DFT results

When a-Ge12Se64Te24 is calculated with r2SCAN with HSE06's shift (remark: a learned potential made the glass; this method failed a lab check: Tauc gap, between like materials), the computed Tauc gap is 1.105 eV.

We ran r2SCAN with HSE06's shift on a-As40Te45Se15 (remark: a learned potential made the glass; this method failed a lab check: Tauc gap, between like materials) and found that its computed Tauc gap is 0.838 eV.

We ran r2SCAN with HSE06's shift on amorphous Si60Bi25Hf15 oxide (remark: a learned potential made the glass) and found that its computed Tauc gap is 4.578 eV and its refractive index (633 nm) is 1.779.

When amorphous 61Al2O3–39B2O3 (mol%) is calculated with r2SCAN with HSE06's shift (remark: a learned potential made the glass), the computed Tauc gap is 6.298 eV and the refractive index (633 nm) is 1.606.

We ran r2SCAN with HSE06's shift on amorphous Al73Y21Si6 oxynitride with 31% N (remark: a learned potential made the glass) and found that its computed Tauc gap is 4.616 eV and its refractive index (633 nm) is 1.891.

We ran r2SCAN with HSE06's shift on amorphous 80Al2O3–20Na2O (mol%) (remark: a learned potential made the glass) and found that its computed Tauc gap is 5.284 eV and its refractive index (633 nm) is 1.628.

We ran r2SCAN with HSE06's shift on amorphous 68HfO2–19SiO2–13ZrO2 (mol%) (remark: a learned potential made the glass) and found that its computed Tauc gap is 5.64 eV and its refractive index (633 nm) is 1.977.

When amorphous 60.6HfO2–14.3Ta2O5–25.1SiO2 (mol%) is calculated with r2SCAN with HSE06's shift (remark: a learned potential made the glass), the computed Tauc gap is 5.150 eV and the refractive index (633 nm) is 1.963.